With r2SCAN+rVV10, we obtain for CuTiSbS4 (Pnma) a volume of 20.0 Å³ per atom.
With r2SCAN, we obtain for SrB4O7 (Pmn21) a static permittivity of 9.2.
With r2SCAN+U, we obtain for Ni2V2O7 (P21/c) (remark: the magnetic order is undecided) a net moment of 0.00 μB per atom.
With r2SCAN, we obtain for NpHfN2Te (P21/m) an electron mass (along b) of 5.8 m_e, an electron mass (at 9° from [10−1]) of 7.0 m_e and an electron mass (at 15° from [101]) of 22 m_e.
Calculations on Mg14ZnSn (Amm2) with r2SCAN yield a plasma frequency of 5.48 eV, a rms Fermi velocity of 8.27 ×10⁵ m/s, a resistivity times mean free path of 14.2 ×10⁻¹⁶ Ω m², a lowest plasma frequency of 5.28 eV, a highest plasma frequency of 5.63 eV and a resistivity times mean free path along best axis of 14.0 ×10⁻¹⁶ Ω m².
Calculations on ordered ZnTe0.125Se0.875 (F-43m) with r2SCAN yield a Frohlich binding (hole) of 24 meV and a Frohlich binding (electron) of 11 meV.
With r2SCAN, we obtain for RuPdGa2 (Fm-3m) a colour CIELAB (L*) of 76, a colour CIELAB (a*) of -9, a colour CIELAB (b*) of 6 and a colour CIELAB (C*) of 11.
With r2SCAN+rVV10, we obtain for HgGa4Sb4Te (Cm) an energy of formation of -0.19 eV per atom.
Calculations on a neutral Ga monovacancy (VGa) in LaGa2 (P6/mmm) (Ga-rich growth conditions) with r2SCAN yield a unrelaxed formation energy of 2.37 eV.
Calculations on ordered Ga0.5Al0.5P0.625As0.375 (Pmm2) (8 GPa) with r2SCAN yield a longest distance from As to its first shell of neighbours of 2.377 Å and a change in volume of -7.715 %.
Calculations on ordered Sb2S0.5Se0.5Te2 (Cm) with SevenNet-0+D3(BJ) (machine-learned potential) yield a shear modulus (Hill average) of 9.83 GPa, a Young's modulus (Hill average) of 27.27 GPa and a Poisson's ratio (Hill average) of 0.387.
With r2SCAN, we obtain for Sr3Pd3Ga2 (Pnma) a density of 6.12 g/cm³, an energy above competing phases of -3 meV/atom, a cohesive energy of 3.64 eV/atom and a states at Fermi level of 0.34 per eV per atom.
With HSE06, we obtain for Pb4SnSe2Te3 (R3m) (biaxially strained by -4.5% in the (0001) plane, cell otherwise fixed) an energy relative to the unstrained cell of 45.66 meV/atom and a mean in-plane stress, positive in tension of -5.576 GPa.
With revTPSS, we obtain for the (11-20) surface of Ge2STe (R3m) (8.0 Å film) a surface electron affinity of 4.05 eV.
Calculations on P-6m2 ZrTe(10-11) on P6/mmm MgB2(10-11) with r2SCAN+rVV10 yield a work of separation of 2.12 J/m², a shortest distance across of 2.26 Å and a contact potential of -0.338 eV.
With HSE06, we obtain for LuMoO4Br (P-1) (-1.6% strain applied along the [001] axis) (remark: without LO-TO splitting) a top optical phonon of 992 cm⁻¹.